Calculated properties

## AlB$_4$Ta (#71)
DFT-r2SCAN results
Ta 5d contribution to N(E$_F$) in states per eV per Ta atom: 0.49
Al 3p contribution to N(E$_F$) in states per eV per Al atom: 0.054
B 2p contribution to N(E$_F$) in states per eV per B atom: 0.073

## IrLa$_6$Pt$_2$Rh (#146)
DFT-r2SCAN results
La 5d contribution to N(E$_F$) in states per eV per La atom: 0.77
La 4f contribution to N(E$_F$) in states per eV per La atom: 0.084
Rh 4d contribution to N(E$_F$) in states per eV per Rh atom: 0.16
Ir 5d contribution to N(E$_F$) in states per eV per Ir atom: 0.15
Pt 5d contribution to N(E$_F$) in states per eV per Pt atom: 0.086

## PdScSn (#189)
DFT-r2SCAN results
Sc 3d contribution to N(E$_F$) in states per eV per Sc atom: 0.38
Pd 4d contribution to N(E$_F$) in states per eV per Pd atom: 0.12
Sn 5s contribution to N(E$_F$) in states per eV per Sn atom: 0.041
Sn 5p contribution to N(E$_F$) in states per eV per Sn atom: 0.17

## Al$_5$CuLaRh (#44)
DFT-r2SCAN results
La 5d contribution to N(E$_F$) in states per eV per La atom: 0.53
La 4f contribution to N(E$_F$) in states per eV per La atom: 0.091
Rh 4d contribution to N(E$_F$) in states per eV per Rh atom: 0.34
Cu 3d contribution to N(E$_F$) in states per eV per Cu atom: 0.080
Al 3p contribution to N(E$_F$) in states per eV per Al atom: 0.23